DFT results

La3AlPo6 [Cmc2_1], temperature: 900, carriers: holes, doping: 19 by AMSET, without screening, in r²SCAN with spin-orbit coupling => AMSET hole drift mobility at T = 900 K 7 cm² V⁻¹ s⁻¹, S (AMSET, p = 10¹⁹ cm⁻³, T = 900 K) 426 μV/K, AMSET power factor S²σ at optimal hole doping at 900 K 5.3 μW/(cm K²)